formula & space group & system & experiment & method & remark & result \\
\hline
Cu$_{4}$Sr$_{3}$Sb$_{4}$ & Immm, #71 & - & - & r2SCAN & - & formation energy -0.62 eV per atom \\
calcite-type GaBO$_{3}$ & - & under uniaxial strain of +1.6% in the [0001] direction, other dimensions fixed & - & HSE06@PBE & - & calculated smallest direct gap 5.836 eV \\
Ag2SnSiTe4 & P1 & - & - & optPBE-vdW & doubtful: it includes the strain energy of another functional's geometry & energy relative to the Fmm2 order 39.75 meV/atom \\
Sn$_{3}$HfO$_{8}$ & P2/c, #13 & - & - & r2SCAN & - & formation energy -2.33 eV per atom \\
SnCu$_{3}$Cs$_{2}$F$_{12}$ & P2$_{1}$/c, #14 & - & - & r2SCAN+U & - & net magnetic moment 0.00 μB per atom \\
ZnInYLa & F$\bar{4}$3m, #216 & - & - & rev-vdW-DF2 & - & density of states within about 0.2 eV of the Fermi level 0.884 states/eV per atom; mean Fermi velocity 2.590 10⁵ m/s \\
C$_{24}$H$_{36}$F$_{3}$NO$_{2}$ & P1, #1 & - & - & r2SCAN+rVV10 & - & shear modulus 4.7 GPa; Young's modulus 12.3 GPa; Poisson ratio 0.31; density 1.32 g/cm³; hydrostatic bulk modulus 10.9 GPa; universal anisotropy index 1.6 \\
SnPd$_{6}$Ti & P4/mmm, #123 & - & - & r2SCAN & - & bulk modulus 180 GPa \\
PtIr$_{2}$Nb & P4/mmm, #123 & - & - & r2SCAN & - & calculated band gap with spin-orbit coupling 0.00 eV \\
CoIrTiGe & I$\bar{4}$m2, #119 & neutral antisite germanium on the cobalt sublattice (GeCo), 32-atom supercell, referenced to the pure elements & - & PBEsol & - & formation energy 2.01 eV \\
GaPtLi & P6$_{3}$/mmc, #194 & - & - & r2SCAN & - & formation energy -0.73 eV per atom \\
MgRb$_{2}$GeTe$_{4}$ & I$\bar{4}$2m, #121 & - & - & r2SCAN+rVV10 shifted to the HSE06 gap & - & calculated onset above band gap 0.73 eV; onset of direct absorption at 10 per μm 2.58 eV; direct absorption at 589 nm 0.42 per μm; efficiency of an ideal solar cell 0.5 μm thick by direct absorption 12.3 % \\
Y6Au2Zn & Immm & - & - & r2SCAN & - & width of hyperbolic range 0.00 eV; mean interband ε2 from 800 to 2500 nm 40 \\
Ge$_{6}$SnS$_{3}$Se$_{4}$ & Cm, #8 & - & - & LDA & doubtful: it includes the strain energy of another functional's geometry & formation energy -0.39 eV per atom \\
Bi$_{2}$S$_{2}$Te & C2/m, #12 & - & - & r2SCAN+D3(BJ) & - & lattice constant a 7.198 Å; lattice constant b 4.156 Å; lattice constant c 9.926 Å; density 7.027 g/cm³; mean distance to the nearest neighbour 2.844 Å; β of the conventional cell 104.0 ° \\
PdTa & P4/nmm, #129 & +1.5% (001) biaxial strain & - & PBEsol+SOC & - & density of states within about 0.2 eV of the Fermi level 0.599 states/eV per atom; mean Fermi velocity 4.148 10⁵ m/s \\
Al$_{4}$In$_{2}$CdLa & P4/mmm, #123 & +1.5% [110] uniaxial strain & - & r2SCAN & - & mean transverse strain -0.527 % \\
Pt$_{5}$PdAg$_{2}$ & Amm2, #38 & - & - & r2SCAN & - & formation energy 0.02 eV per atom \\
YCr2Si2 & I4/mmm & - & - & r2SCAN & - & log moment slope with log volume 1.07; hydrostatic bulk modulus 100 GPa \\
ScIr$_{2}$/6H-SiC(000$\bar{1}$) & - & - & - & r2SCAN with HSE06 band edges & this method failed its lab check & electron barrier 0.93 eV; hole barrier 1.98 eV \\
Al$_{20}$Ti$_{2}$Ca & Fd$\bar{3}$m, #227 & - & - & r2SCAN & - & mean Bader basin volume (Ca) 13.2 Å³; mean Bader basin volume (Ti) 11.4 Å³; mean Bader basin volume (Al) 17.7 Å³ \\
BaTeF6 & Fm-3m & - & - & DD-r2SCANH & - & calculated band gap 8.34 eV \\
ordered Al$_{0.6}$Ga$_{0.4}$As & R3m, #160 & - & - & HSE06 & - & calculated smallest direct gap 1.898 eV \\
AgGeSbO$_{5}$ & C2/c, #15 & - & - & r2SCAN & - & gap slope with pressure 26.5 meV/GPa; calculated gap slope with log volume -2.91 eV; hydrostatic bulk modulus 110 GPa \\
YB$_{12}$ & Fm$\bar{3}$m, #225 & (111) surface, terminated by 6 B over 3 B & YB12 (Fm-3m): work function = 4.59 eV (298 K) & r2SCAN & - & work function 6.19 eV \\
CoZnPbF$_{6}$ & P$\bar{3}$1c, #163 & - & - & r2SCAN+U & - & field gradient Vzz (Co) 9.64 ×10²¹ V/m²; field gradient's asymmetry (Co) 0.00; quadrupole coupling size (Co) 97.9 MHz; highest NQR line (Co) 21.0 MHz; field gradient Vzz (F) -6.19 ×10²¹ V/m²; field gradient's asymmetry (F) 0.07 \\
FeCs$_{2}$Te$_{2}$ & Ibam, #72 & - & - & r2SCAN+rVV10 shifted to the HSE06 gap & - & calculated onset above band gap 0.12 eV; onset of direct absorption at 10 per μm 2.45 eV; direct absorption at 589 nm 0.00 per μm; efficiency of an ideal solar cell 0.5 μm thick by direct absorption 12.2 % \\
CrSmO$_{4}$ & I4$_{1}$22, #98 & - & - & HSE06 & 4f levels left out & calculated band gap 2.07 eV \\
VLiS$_{3}$ & Cm, #8 & - & - & PBEsol & - & hole mass (harmonic mean over directions) 1.474 m_e; shear modulus (Hill average) 4.76 GPa; Young's modulus (Hill average) 13.21 GPa; longitudinal speed of sound in a polycrystal 3.278 km/s \\
PbReO4Cl & C2/m & - & - & r2SCAN+rVV10 & - & mean electron effective mass 3.40 electron masses \\
EuTiCr3As5 & R-3m & - & - & r2SCAN & - & calculated band gap 0.00 eV \\
LaYSc & P4/nmm & - & - & r2SCAN & - & net magnetic moment 0.00 μB per atom \\